crystal, symmetry, system, theory, result
monoclinic C₃H₂K₂O₅, P2₁/c, -, r²SCAN+rVV10, shear modulus μ 12.6 GPa; modulus of elasticity 33.2 GPa; Poisson ratio (ν) 0.32; mass density 2.15 g/cm^3; bulk modulus 29.6 GPa; universal elastic anisotropy index 0.36
V3PtN, Pmmm, -, r²SCAN, V–N nearest-neighbor distance 1.97 Å; V–Pt nearest-neighbor distance 2.75 Å
rhombohedral Ba₇Sn(BO₃)₆, R3̄, "(101̄1) facet, terminated by Ba over 2 O, from the bulk band edges", r²SCAN, surface electron affinity -0.12 eV
monoclinic Sb₄O₅F₂, P2₁/c, -, HSE, ε_inf 3.84; index of refraction (n) 1.96; optical anisotropy Δn 0.146; reflectivity below the band gap 0.105; electronic polarizability αe 22.5 Å³ per formula unit